According to DFT-r2SCAN, tin-119 Mössbauer spectra of Lu6 Ni2 Sn1 in Immm has an average Mössbauer isomer shift (IS) referenced to CaSnO₃ or SnO₂ of 1.75 mm/s.

At the DFT-r2SCAN level, tin-119 Mössbauer spectra of O7 Rb2 Sn4 in P1̄ shows an average Mössbauer isomer shift (IS) referenced to CaSnO₃ or SnO₂ of 1.44 mm/s.

According to DFT-r2SCAN, tin-119 Mössbauer spectra of Ba2 Ir3 Sn4 Zn1 in P4̄m2 has an average Mössbauer isomer shift (IS) referenced to CaSnO₃ or SnO₂ of 1.76 mm/s.

At the DFT-r2SCAN level, tin-119 Mössbauer spectra of Rh4 Sb1 Sn3 in Pm shows an average Mössbauer isomer shift (IS) referenced to CaSnO₃ or SnO₂ of 1.74 mm/s.

At the DFT-r2SCAN level, the 119Sn Mössbauer spectrum of La2Sn3 in P4/mbm shows an average Mössbauer isomer shift (IS) referenced to CaSnO₃ or SnO₂ of 2.23 mm/s.

At the DFT-r2SCAN level, tin-119 Mössbauer spectra of Fe6 Ho1 Sn6 in Immm shows an average Mössbauer isomer shift (IS) referenced to CaSnO₃ or SnO₂ of 1.77 mm/s.

According to DFT-r2SCAN, tin-119 Mössbauer spectra of Bi1 In3 Sn4 in Pmn2₁ has an average Mössbauer isomer shift (IS) referenced to CaSnO₃ or SnO₂ of 2.51 mm/s.

According to DFT-r2SCAN, tin-119 Mössbauer spectra of Al2 Ba3 Sn4 in C2/m has an average Mössbauer isomer shift (IS) referenced to CaSnO₃ or SnO₂ of 1.99 mm/s.

According to DFT-r2SCAN, tin-119 Mössbauer spectra of Ir1 Ni1 Sn2 in Pmma has an average Mössbauer isomer shift (IS) referenced to CaSnO₃ or SnO₂ of 1.73 mm/s.

At the DFT-r2SCAN level, tin-119 Mössbauer spectra of Co1 Sn2 Y3 in Pnma shows an average Mössbauer isomer shift (IS) referenced to CaSnO₃ or SnO₂ of 1.73 mm/s.

At the DFT-r2SCAN level, tin-119 Mössbauer spectra of Nb1 Pd2 Sc1 Sn2 in Pmn2₁ shows an average Mössbauer isomer shift (IS) referenced to CaSnO₃ or SnO₂ of 1.57 mm/s.

According to r2SCAN+rVV10, tin-119 Mössbauer spectra of Br12 Cd1 Sn5 in C2/m has an average Mössbauer isomer shift (IS) referenced to CaSnO₃ or SnO₂ of 4.27 mm/s.